Task: estimate the DFT-PBEsol result for ZrWMn4 (F-43m).
Answer: unit cell volume 309.6 Å³ and number of atoms in the cell 24

Task: estimate the DFT-r2SCAN result for Zr2Si3Se (Cmcm).
Answer: unit cell volume (Z = 4) 424.8 Å³ and volume per atom 17.70 Å³